Simulation summary

[a dielectric-dependent hybrid+SOC] BaHf₀.₂₅Ge₀.₇₅O₃/Na₀.₅Ag₀.₅NbO₃ heterojunction grown on BaHf₀.₂₅Ge₀.₇₅O₃(001): valence band discontinuity ΔEv (positive if higher in BaHf₀.₂₅Ge₀.₇₅O₃) = -0.403 eV, calculated Eg(BaHf₀.₂₅Ge₀.₇₅O₃) = 3.598 eV, calculated Eg(Na₀.₅Ag₀.₅NbO₃) = 2.624 eV
[HSE06+SOC] Al0.125Ga0.875N/Al0.5625Ga0.4375N on Al0.125Ga0.875N(0001) (remark: this method failed a lab check: barrier for holes): valence band discontinuity ΔEv (positive if higher in Al₀.₁₂₅Ga₀.₈₇₅N) = 0.277 eV
[a dielectric-dependent hybrid+SOC] YScO₃/CaTiO₃ heterojunction grown on SrTiO₃(001): valence band discontinuity ΔEv (positive if higher in YScO₃) = -0.144 eV, calculated Eg(YScO₃) = 6.84 eV, calculated Eg(CaTiO₃) = 3.83 eV
[a dielectric-dependent hybrid+SOC] SrZrO₃/PbSnO₃ heterojunction grown on PbSnO₃(001): valence band discontinuity ΔEv (positive if higher in SrZrO₃) = -1.044 eV, calculated Eg(SrZrO₃) = 5.913 eV, calculated Eg(PbSnO₃) = 3.003 eV
[a dielectric-dependent hybrid+SOC] BaTiO₃/LaScO₃ heterojunction grown on KNbO₃(001): valence band discontinuity ΔEv (positive if higher in BaTiO₃) = 0.209 eV, calculated Eg(BaTiO₃) = 3.19 eV, calculated Eg(LaScO₃) = 6.20 eV
[a dielectric-dependent hybrid+SOC] LaGa₀.₂₅Sc₀.₇₅O₃/Ba₀.₅Sr₀.₅HfO₃ heterojunction grown on Ba₀.₅Sr₀.₅HfO₃(001): valence band discontinuity ΔEv (positive if higher in LaGa₀.₂₅Sc₀.₇₅O₃) = 0.470 eV, calculated Eg(LaGa₀.₂₅Sc₀.₇₅O₃) = 6.218 eV, calculated Eg(Ba₀.₅Sr₀.₅HfO₃) = 6.000 eV
[HSE06+SOC] InGaAs (In content 68.75%)/Al₀.₃₁₂₅Ga₀.₆₈₇₅P₀.₃₇₅Sb₀.₆₂₅ heterojunction grown on InP(001): valence band discontinuity ΔEv (positive if higher in In₀.₆₈₇₅Ga₀.₃₁₂₅As) = -0.197 eV, calculated Eg(Al₀.₃₁₂₅Ga₀.₆₈₇₅P₀.₃₇₅Sb₀.₆₂₅) = 1.241 eV
[a dielectric-dependent hybrid+SOC] Sr₀.₅Ca₀.₅HfO₃/PbTiO₃ heterojunction grown on PrScO₃(001): valence band discontinuity ΔEv (positive if higher in Sr₀.₅Ca₀.₅HfO₃) = -1.568 eV, calculated Eg(Sr₀.₅Ca₀.₅HfO₃) = 6.491 eV, calculated Eg(PbTiO₃) = 2.304 eV
[a dielectric-dependent hybrid+SOC] Na0.5Ag0.5NbO3/PbTiO3 on SrTiO3(001): valence band discontinuity ΔEv (positive if higher in Na₀.₅Ag₀.₅NbO₃) = -0.404 eV, calculated Eg(Na₀.₅Ag₀.₅NbO₃) = 2.487 eV, calculated Eg(PbTiO₃) = 2.410 eV
[a dielectric-dependent hybrid+SOC] Sr0.5Pb0.5ZrO3/Sr0.5Pb0.5SnO3 on SrZrO3(001): valence band discontinuity ΔEv (positive if higher in Sr₀.₅Pb₀.₅ZrO₃) = 0.386 eV, calculated Eg(Sr₀.₅Pb₀.₅ZrO₃) = 4.29 eV, calculated Eg(Sr₀.₅Pb₀.₅SnO₃) = 3.16 eV
[a dielectric-dependent hybrid+SOC] KNbO₃/KTa₀.₂₅Nb₀.₇₅O₃ heterojunction grown on KNbO₃(001): valence band discontinuity ΔEv (positive if higher in KNbO₃) = 0.044 eV, calculated Eg(KNbO₃) = 2.889 eV, calculated Eg(KTa₀.₂₅Nb₀.₇₅O₃) = 3.015 eV
[HSE06+SOC] Ge/AlPSb (Sb content 25%) heterojunction grown on Ge(110): valence band discontinuity ΔEv (positive if higher in Ge) = 1.044 eV, calculated Eg(Ge) = 0.716 eV, calculated Eg(AlP₀.₇₅Sb₀.₂₅) = 1.540 eV
[a dielectric-dependent hybrid+SOC] β-Al0.75In0.25GaO3/β-AlGaO3 on β-AlGaO3(010) (remark: this method failed a lab check: barrier for holes): valence band discontinuity ΔEv (positive if higher in β-Al₀.₇₅In₀.₂₅GaO₃) = 0.087 eV
[HSE06+SOC] CdS/AlAs0.25Sb0.75 on MgSe(110): valence band discontinuity ΔEv (positive if higher in CdS) = -1.761 eV, calculated Eg(CdS) = 2.021 eV, calculated Eg(AlAs₀.₂₅Sb₀.₇₅) = 1.207 eV
[a dielectric-dependent hybrid+SOC] La₀.₅Y₀.₅Al₀.₇₅In₀.₂₅O₃/YScO₃ heterojunction grown on La₀.₅Bi₀.₅Al₀.₅Sc₀.₅O₃(001): valence band discontinuity ΔEv (positive if higher in La₀.₅Y₀.₅Al₀.₇₅In₀.₂₅O₃) = -0.289 eV, calculated Eg(La₀.₅Y₀.₅Al₀.₇₅In₀.₂₅O₃) = 6.862 eV, calculated Eg(YScO₃) = 6.802 eV
[HSE06+SOC] SiGe (Ge content 87.5%)/GaPSb (Sb content 50%) heterojunction grown on GaAs(110): valence band discontinuity ΔEv (positive if higher in Si₀.₁₂₅Ge₀.₈₇₅) = 0.117 eV, calculated Eg(Si₀.₁₂₅Ge₀.₈₇₅) = 0.764 eV, calculated Eg(GaP₀.₅Sb₀.₅) = 1.06 eV
[HSE06+SOC] Ge/GaAsSb (Sb content 12.5%) heterojunction grown on GaAs(110): valence band discontinuity ΔEv (positive if higher in Ge) = 0.366 eV, calculated Eg(Ge) = 0.711 eV, calculated Eg(GaAs₀.₈₇₅Sb₀.₁₂₅) = 1.07 eV
[HSE06+SOC] InAlN (In content 12.5%)/AlGaN (Al content 87.5%) heterojunction grown on In₀.₁₂₅Al₀.₈₇₅N(10−10) (remark: this method failed a lab check: barrier for holes): valence band discontinuity ΔEv (positive if higher in In₀.₁₂₅Al₀.₈₇₅N) = 0.189 eV
[HSE06+SOC] GeSn (Sn content 6.25%)/ZnMgS (Zn content 43.75%) heterojunction grown on GaAs(110): valence band discontinuity ΔEv (positive if higher in Ge₀.₉₃₇₅Sn₀.₀₆₂₅) = 2.808 eV, calculated Eg(Ge₀.₉₃₇₅Sn₀.₀₆₂₅) = 0.483 eV, calculated Eg(Zn₀.₄₃₇₅Mg₀.₅₆₂₅S) = 3.650 eV
[HSE06+SOC] SiGe (Ge content 90.625%)/AlAsSb (Sb content 6.25%) heterojunction grown on GaAs(110): valence band discontinuity ΔEv (positive if higher in Si₀.₀₉₃₇₅Ge₀.₉₀₆₂₅) = 1.040 eV, calculated Eg(Si₀.₀₉₃₇₅Ge₀.₉₀₆₂₅) = 0.745 eV, calculated Eg(AlAs₀.₉₃₇₅Sb₀.₀₆₂₅) = 1.765 eV
[HSE06+SOC] AlAs0.3125Sb0.6875/Hg0.375Zn0.625S0.25Se0.75 on InP(110): valence band discontinuity ΔEv (positive if higher in AlAs₀.₃₁₂₅Sb₀.₆₈₇₅) = 0.857 eV, calculated Eg(AlAs₀.₃₁₂₅Sb₀.₆₈₇₅) = 1.180 eV, calculated Eg(Hg₀.₃₇₅Zn₀.₆₂₅S₀.₂₅Se₀.₇₅) = 1.114 eV
[a dielectric-dependent hybrid+SOC] β-(Al0.75In0.25)2O3/β-(Al0.125Ga0.875)2O3 heterojunction grown on β-(Al0.125Ga0.875)2O3(010) (remark: this method failed a lab check: barrier for holes): valence band discontinuity ΔEv (positive if higher in β-(Al0.75In0.25)2O3) = -0.255 eV
[HSE06+SOC] Ge/Si0.4375Ge0.46875Sn0.09375 on Ge(001): valence band discontinuity ΔEv (positive if higher in Ge) = 0.243 eV, calculated Eg(Ge) = 0.716 eV, calculated Eg(Si₀.₄₃₇₅Ge₀.₄₆₈₇₅Sn₀.₀₉₃₇₅) = 0.820 eV
[a dielectric-dependent hybrid+SOC] PbZr₀.₇₅Ti₀.₂₅O₃/PbSnO₃ heterojunction grown on PbSnO₃(001): valence band discontinuity ΔEv (positive if higher in PbZr₀.₇₅Ti₀.₂₅O₃) = 0.319 eV, calculated Eg(PbZr₀.₇₅Ti₀.₂₅O₃) = 3.182 eV, calculated Eg(PbSnO₃) = 3.003 eV